Calculated properties

compound & space group & case & functional & largest persistent on-site moment along one axis in the paramagnetic DMFT solution [Bohr magnetons] & largest equal-time local moment along one axis in DMFT [Bohr magnetons] \\
\hline
triclinic Li$_{2}$NiCoO$_{4}$ & P-1 & double counting: fixed, kelvin: 600 & PBEsol+DMFT at 600 K with a fixed double counting, paramagnetic & 1.1 & 1.43 \\